Simulation summary

DFT-r2SCAN gives Mn2MoGeC [Cmcm] a largest atomic moment of 2.97 μB, a magnetisation of 0.00 T, a size of the spin polarisation at Fermi level of 0.00 % and a lead of parallel spins over the best other order of -61 meV per magnetic atom. DFT-r2SCAN gives BaAl2O6Te [P-1] a volume of 13.7 Å³ per atom. r2SCAN+rVV10 gives cubic ScNi2(100) on tetragonal HfO2(100), lattice match 3 (remark: this method failed a lab check: work of separation) a work of separation of 2.06 J/m². DFT-r2SCAN predicts that ScGdO2 [R-3m] has a quadrupole coupling size (Sc) of 78.6 MHz, a highest NQR line (Sc) of 16.8 MHz, a field gradient Vzz (O) of -1.65 ×10²¹ V/m², a field gradient's asymmetry (O) of 0.00, a quadrupole coupling size (O) of 1.02 MHz and a highest NQR line (O) of 0.307 MHz. DFT-HSE06 predicts that Re3N [P-6m2] has a lowest optical phonon at the zone centre (negative if imaginary) of 133.3 cm⁻¹. r2SCAN+U gives YInMo2O8 [P-3m1] a volume of 19.2 Å³ per atom. DFT-r2SCAN gives W2Ge [P4/nmm] a volume of 15.4 Å³ per atom. r2SCAN+rVV10 gives YbBr2 [Pbcn] a formation energy of -2.17 eV per atom. r2SCAN+rVV10 predicts that ordered Hg0.5Zn0.5Te (110) [I-42d] has a surface ionization energy of 5.24 eV. r2SCAN+rVV10 predicts that cubic Mo(100) on rhombohedral GeTe(11-20) has a shortest distance across of 2.51 Å and an interface dipole of -0.67 eV. DFT-r2SCAN gives Al3MnHf3Si2 [P-62m] a states at the Fermi level per eV per atom of its element (Hf 5d) of 0.68, a states at the Fermi level per eV per atom of its element (Mn 3d) of 0.73, a states at the Fermi level per eV per atom of its element (Al 3p) of 0.10 and a states at the Fermi level per eV per atom of its element (Si 3p) of 0.077. r2SCAN+rVV10 predicts that Ga7Te10 [R32] (at 600 K) has a cubic forces at classical thermal displacements percent of harmonic of 27, a four phonon percent of heat carrying phonons scattering of 23 and a tunnelling percent of conductivity of 20.